DFT results

Within HSE12, a hafnium-for-titanium substitution (6-fold site) in CuTi5Sb2 (#140) (5% Hf) is found to have a density of states within about 0.4 eV of the Fermi energy of 0.564 states/eV per atom.
Within r2SCAN, Ca4Co4B3C (I4mm) is found to have a density of states within about 0.4 eV of the Fermi energy of 0.448 states/eV per atom and a ΔH_mix relative to CaCoC (P4/nmm) and CaCoB (P4/nmm) of 4.156 meV per atom.
Ir9Co2Rh (#123) was studied in PBEsol (remark: doubtful), where its density of states within about 0.4 eV of the Fermi energy equals 1.273 states/eV per atom.
Within HSE06, a neutral Ba vacancy in Ba2As (Fm-3m) (24-atom cell) is found to have a density of states within about 0.4 eV of the Fermi energy of 0.532 states/eV per atom.
PdZrHfMg (#99) was studied in HSE06, where its density of states within about 0.4 eV of the Fermi energy equals 0.436 states/eV per atom.
Within r2SCAN, a platinum-for-copper substitution in AlCuRh2 (#225) (1 in 8) is found to have a density of states within about 0.4 eV of the Fermi energy of 0.873 states/eV per atom.
Bi3Sn2Au6Sb (#38) (+1.6% uniaxial strain along [001], other dimensions held) was studied in r2SCAN, where its density of states within about 0.4 eV of the Fermi energy equals 0.404 states/eV per atom, its E(ε) − E(0) equals 2.146 meV per atom and its uniaxial normal stress (compression negative) equals 1.758 GPa.
Within PBEsol+SOC, Ru2PuSi2 (#69) (+2.4% biaxial strain in the (001) plane) (remark: not the ground state) is found to have a density of states within about 0.4 eV of the Fermi energy of 1.456 states/eV per atom, a highest spin magnetic moment among all atomic sites of 4.412 Bohr magnetons and a magnitude of the largest atomic orbital magnetic moment of 2.773 Bohr magnetons.